Simulation summary

We ran r²SCAN on Lu9ZnGa2 (space group Cmmm) and found that its formation energy is -0.3 eV/atom.